crystal  space group  functional  result
SrGeOS  Pbcm  r²SCAN  one-dimensional r.m.s. amplitude of vibration of strontium atoms at 298 K 0.102 Å; one-dimensional r.m.s. amplitude of vibration of germanium atoms at 298 K 0.097 Å; one-dimensional r.m.s. amplitude of vibration of oxygen atoms at 298 K 0.108 Å; one-dimensional r.m.s. amplitude of vibration of sulfur atoms at 298 K 0.106 Å
M-type ErTaO4  -  r²SCAN  one-dimensional r.m.s. amplitude of vibration of erbium atoms at 298 K 0.061 Å; one-dimensional r.m.s. amplitude of vibration of tantalum atoms at 298 K 0.056 Å; one-dimensional r.m.s. amplitude of vibration of oxygen atoms at 298 K 0.076 Å
Cs2NaHoCl6  Fm-3m  r2SCAN+rVV10  one-dimensional r.m.s. amplitude of vibration of cesium atoms at 298 K 0.168 Å; one-dimensional r.m.s. amplitude of vibration of sodium atoms at 298 K 0.127 Å; one-dimensional r.m.s. amplitude of vibration of holmium atoms at 298 K 0.107 Å; one-dimensional r.m.s. amplitude of vibration of chlorine atoms at 298 K 0.179 Å
Rb2P3  Fmmm, #69  r2SCAN+rVV10  one-dimensional r.m.s. amplitude of vibration of rubidium atoms at 298 K 0.156 Å; one-dimensional r.m.s. amplitude of vibration of phosphorus atoms at 298 K 0.155 Å
Sm3Au3Bi4  I-43d  r2SCAN+rVV10  one-dimensional r.m.s. amplitude of vibration of samarium atoms at 298 K 0.094 Å; one-dimensional r.m.s. amplitude of vibration of gold atoms at 298 K 0.100 Å; one-dimensional r.m.s. amplitude of vibration of bismuth atoms at 298 K 0.087 Å
FeBO3  Pnma, #62  r2SCAN+U  one-dimensional r.m.s. amplitude of vibration of iron atoms at 298 K 0.064 Å; one-dimensional r.m.s. amplitude of vibration of boron atoms at 298 K 0.066 Å; one-dimensional r.m.s. amplitude of vibration of oxygen atoms at 298 K 0.072 Å
MgZn3S4  I-42m  r²SCAN  one-dimensional r.m.s. amplitude of vibration of magnesium atoms at 298 K 0.105 Å; one-dimensional r.m.s. amplitude of vibration of zinc atoms at 298 K 0.104 Å; one-dimensional r.m.s. amplitude of vibration of sulfur atoms at 298 K 0.093 Å
columbite-type MgV2O6  -  r²SCAN  one-dimensional r.m.s. amplitude of vibration of magnesium atoms at 298 K 0.081 Å; one-dimensional r.m.s. amplitude of vibration of vanadium atoms at 298 K 0.064 Å; one-dimensional r.m.s. amplitude of vibration of oxygen atoms at 298 K 0.077 Å
Fe5B2P  I4/mcm, #140  r²SCAN  one-dimensional r.m.s. amplitude of vibration of iron atoms at 298 K 0.063 Å; one-dimensional r.m.s. amplitude of vibration of boron atoms at 298 K 0.067 Å; one-dimensional r.m.s. amplitude of vibration of phosphorus atoms at 298 K 0.062 Å
Sr3CaMn2O5S2  I-4m2, #119  r²SCAN  one-dimensional r.m.s. amplitude of vibration of strontium atoms at 298 K 0.085 Å; one-dimensional r.m.s. amplitude of vibration of calcium atoms at 298 K 0.109 Å; one-dimensional r.m.s. amplitude of vibration of manganese atoms at 298 K 0.062 Å; one-dimensional r.m.s. amplitude of vibration of oxygen atoms at 298 K 0.089 Å; one-dimensional r.m.s. amplitude of vibration of sulfur atoms at 298 K 0.105 Å
Ac6OsO12  R-3, #148  r²SCAN  one-dimensional r.m.s. amplitude of vibration of actinium atoms at 298 K 0.074 Å; one-dimensional r.m.s. amplitude of vibration of osmium atoms at 298 K 0.064 Å; one-dimensional r.m.s. amplitude of vibration of oxygen atoms at 298 K 0.093 Å
CsW3Cl9  P-3, #147  r2SCAN+U+rVV10  one-dimensional r.m.s. amplitude of vibration of cesium atoms at 298 K 0.156 Å; one-dimensional r.m.s. amplitude of vibration of tungsten atoms at 298 K 0.109 Å; one-dimensional r.m.s. amplitude of vibration of chlorine atoms at 298 K 0.135 Å
Na2AuBi  Cmcm, #63  r2SCAN+rVV10  one-dimensional r.m.s. amplitude of vibration of sodium atoms at 298 K 0.186 Å; one-dimensional r.m.s. amplitude of vibration of gold atoms at 298 K 0.158 Å; one-dimensional r.m.s. amplitude of vibration of bismuth atoms at 298 K 0.128 Å
monoclinic Lu2O3  -  r²SCAN  one-dimensional r.m.s. amplitude of vibration of lutetium atoms at 298 K 0.066 Å; one-dimensional r.m.s. amplitude of vibration of oxygen atoms at 298 K 0.078 Å
LiLa2SbO6  P21/c, #14  r²SCAN  one-dimensional r.m.s. amplitude of vibration of lithium atoms at 298 K 0.129 Å; one-dimensional r.m.s. amplitude of vibration of lanthanum atoms at 298 K 0.077 Å; one-dimensional r.m.s. amplitude of vibration of antimony atoms at 298 K 0.061 Å; one-dimensional r.m.s. amplitude of vibration of oxygen atoms at 298 K 0.089 Å
antifluorite Li6CoO4  -  r2SCAN+U  one-dimensional r.m.s. amplitude of vibration of lithium atoms at 298 K 0.101 Å; one-dimensional r.m.s. amplitude of vibration of cobalt atoms at 298 K 0.075 Å; one-dimensional r.m.s. amplitude of vibration of oxygen atoms at 298 K 0.079 Å
La2Sn2O7 pyrochlore  -  r²SCAN  one-dimensional r.m.s. amplitude of vibration of lanthanum atoms at 298 K 0.071 Å; one-dimensional r.m.s. amplitude of vibration of tin atoms at 298 K 0.054 Å; one-dimensional r.m.s. amplitude of vibration of oxygen atoms at 298 K 0.077 Å
Ba6Y2W3O18  R-3m, #166  r²SCAN  one-dimensional r.m.s. amplitude of vibration of barium atoms at 298 K 0.089 Å; one-dimensional r.m.s. amplitude of vibration of yttrium atoms at 298 K 0.060 Å; one-dimensional r.m.s. amplitude of vibration of tungsten atoms at 298 K 0.058 Å; one-dimensional r.m.s. amplitude of vibration of oxygen atoms at 298 K 0.103 Å
Mg(AsF6)2  P-1, #2  r2SCAN+rVV10  one-dimensional r.m.s. amplitude of vibration of magnesium atoms at 298 K 0.103 Å; one-dimensional r.m.s. amplitude of vibration of arsenic atoms at 298 K 0.099 Å; one-dimensional r.m.s. amplitude of vibration of fluorine atoms at 298 K 0.128 Å
CaPtSi3  I4mm  r²SCAN  one-dimensional r.m.s. amplitude of vibration of calcium atoms at 298 K 0.094 Å; one-dimensional r.m.s. amplitude of vibration of platinum atoms at 298 K 0.070 Å; one-dimensional r.m.s. amplitude of vibration of silicon atoms at 298 K 0.088 Å
Ga2Al2As2O9  Pbam  r²SCAN  one-dimensional r.m.s. amplitude of vibration of gallium atoms at 298 K 0.066 Å; one-dimensional r.m.s. amplitude of vibration of aluminum atoms at 298 K 0.063 Å; one-dimensional r.m.s. amplitude of vibration of arsenic atoms at 298 K 0.066 Å; one-dimensional r.m.s. amplitude of vibration of oxygen atoms at 298 K 0.087 Å